Crystal	Symmetry	Case	Theory	Remark	Result	experiment
lead polonide	P6_3/mmc, No. 194	-	HSE06	-	calculated band-gap energy 0.0 eV	-
Cs2RbCo(CN)6	P21/c	-	r2SCAN	-	46 component of the elastic stiffness tensor in Voigt notation -1.2 GPa	-
InGa2B2As5	R3m	at 6 GPa	r²SCAN+D3(BJ)	-	average volume per atom 19 Å^3/atom	-
In2Na2SiS6	Cc, No. 9	-	HSE06	-	calculated Eg (direct) 3.51 eV	band gap = 3.27 eV (monoclinic)
amorphous Si5Se95	-	-	r²SCAN+rVV10	a learned potential made the glass	mass density 4.100 g/cm³; Young's modulus 11.640 GPa; ⟨CN⟩ 2.100; average bond length 2.345 Å; formation energy E_f 0.019 eV per atom	-
ordered W0.5Mo0.5B	I4_1md, No. 109	-	r2SCAN	-	bulk modulus K 344 GPa	-
Ti2CoTe4	C2/m, No. 12	-	r2SCAN	-	zz component of the Co electric-field-gradient tensor in its principal axis system -1.73 ×10²¹ V/m²; asymmetry parameter of the electric field gradient at Co 0.45; absolute value of eQV_zz/h at the cobalt nucleus 17.6 MHz; highest Co NQR frequency 3.68 MHz; zz component of the Ti electric-field-gradient tensor in its principal axis system -1.80 ×10²¹ V/m²; asymmetry parameter of the electric field gradient at Ti 0.02	-
β-zirconium molybdate	-	uniaxially strained by -2.25% along [001], zero transverse strain	PBEsol	-	frequency of the lowest Γ-point optical mode (negative values denote imaginary frequencies) 61.11 cm^-1; direction-averaged optical dielectric constant 5.013; long-wavelength index of refraction (isotropic average) 2.239	-
Mn2Rh3Ge	Cmmm	-	r2SCAN	-	E_f -0.6 eV per atom	-
Ba3As14(011) surface	P2_1/c, No. 14	outermost layer As, subsurface half a plane of As, Ba, As, As and 2 As, from the bulk band edges	HSE06	-	E_vac − E_CBM 3.3 eV	-
bismuth magnesium titanate	P1, No. 1	-	r2SCAN	-	highest phonon frequency ω_max 799 cm^-1; highest longitudinal-optic mode frequency at the Brillouin zone centre 799 cm^-1; phonon band centre 329 cm^-1; first-moment Debye temperature 632 K; largest gap in the phonon spectrum 0 cm^-1; zero-point vibrational energy 61.2 meV/atom	-
AuPdCaSr	F-43m, No. 216	-	r2SCAN	-	real part of the dielectric function at 633 nm -8.0; absorptive part ε2 of the complex permittivity for 633 nm light 17	-
2H-niobium diselenide	-	+4.5% [1-100]/[0001] shear strain	HISS	-	electronic DOS in a window of about ±0.2 eV centered on the Fermi energy 0.745 states/eV per atom	-
CaScCu2Si2	P-3m1	-	r2SCAN	-	Cu–Si nearest-neighbor distance 2.40 Å; Sc–Cu nearest-neighbor distance 2.76 Å; Ca–Si nearest-neighbor distance 3.16 Å	-
Sc6PdPt5	Cmmm	-	r2SCAN	-	real part of the dielectric function at 633 nm -5.8; absorptive part ε2 of the complex permittivity for 633 nm light 7.1	-
Ni3Ga	Pm-3m	-	r2SCAN	-	logarithmic volume derivative of the magnetic moment 1.02; bulk modulus −V(∂P/∂V) 203 GPa	-
SrCa5P4	C2/m	-	r²SCAN and r²SCAN+rVV10	has imaginary modes	high-frequency relative permittivity 6.88; refraction index 2.62; refractive index anisotropy (Δn) 0.073; optical reflectivity at photon energies below Eg 0.201; electronic contribution to the polarizability 43.0 Å³ per formula unit; frequency of the highest polar LO mode 340 cm^-1	-
zincblende zinc polonide	-	-	r²SCAN+rVV10	-	n(Zn 3d) per atom summed over filled states 10; occupied Zn 3d band center relative to the valence band maximum -7.12 eV; n(Po 6p) per atom summed over filled states 5.0; occupied Po 6p band center relative to the valence band maximum -2.45 eV	-
NbBi3O7	C222_1, No. 20	-	r2SCAN	-	electron effective mass m* 0.65 m_e	-
PtHf3N(100) surface	Pnma, No. 62	-	r2SCAN	-	WF 3.1 eV	-
KTiS2	R3m	neutral S vacancy (site 2 of 2), 28-atom cell, from the pure elements	r2SCAN	-	formation energy E_f 3.8 eV	-
Ni2SiO4	Fd-3m	-	r²SCAN+U+rVV10	-	bulk modulus K 230 GPa	bulk modulus = 214 GPa (spinel (γ), 298 K, isothermal, K0' set to 4.0, X-ray diffraction)
FeCr4Nb5	P4/mmm, No. 123	-	r2SCAN	-	reflectivity for light of wavelength 450 nm 59 %; reflectivity for light of wavelength 550 nm 60 %; reflectivity for light of wavelength 633 nm 58 %; reflectivity for light of wavelength 650 nm 58 %	-
GaTi4As	P4/mcc, No. 124	-	r2SCAN	-	partial DOS of Ti 3d states at EF per eV and Ti atom 0.60; partial DOS of Ga 4s states at EF per eV and Ga atom 0.010; partial DOS of Ga 4p states at EF per eV and Ga atom 0.15; partial DOS of As 4s states at EF per eV and As atom 0.010; partial DOS of As 4p states at EF per eV and As atom 0.076	-
In5CoNd	P4/mmm, No. 123	-	r2SCAN	-	bulk modulus K 69 GPa	-
CdCuCsF6	Imma, No. 74	-	r2SCAN	-	zz component of the Cs electric-field-gradient tensor in its principal axis system -1.04 ×10²¹ V/m²; asymmetry parameter of the electric field gradient at Cs 0.68; absolute value of eQV_zz/h at the cesium nucleus 0.086 MHz; highest Cs NQR frequency 0.017 MHz; zz component of the Cu electric-field-gradient tensor in its principal axis system 4.97 ×10²¹ V/m²; asymmetry parameter of the electric field gradient at Cu 0.01	-
LaAg2GeSi	I4mm	-	r2SCAN	-	g(EF) 0.24 per eV per atom	-
Sc2BaTe4	Pnma, No. 62	point defect F(Te), growth environment most conducive to this defect, lattice site 4c (0.09, 0.25, 0.57)	r²SCAN+rVV10 with HSE06 band edges	-	ΔEf(q = +1) with the Fermi energy at the VBM 0.44 eV; ΔEf(q = 0) with the Fermi energy at the VBM 1.46 eV	-
RuPd2Se2	Ibam, No. 72	-	r2SCAN	-	average interband ε₂ between 800 and 2500 nm 33	-
Al4AuCuZr6	I4/mmm, No. 139	-	PBEsol	-	electronic DOS in a window of about ±0.4 eV centered on the Fermi energy 0.697 states/eV per atom	-
Sn2CoHf6	P-62m, No. 189	-	r2SCAN	-	reflectivity for light of wavelength 450 nm 45 %; reflectivity for light of wavelength 550 nm 50 %; reflectivity for light of wavelength 633 nm 51 %; reflectivity for light of wavelength 650 nm 51 %	-
PtAl(100) (P2_13) deposited on RuGe(100) (P2_13)	-	-	r²SCAN+rVV10	-	minimum atom–atom distance between film and substrate 2.48 Å; dipole-induced potential shift at the interface -0.132 eV	-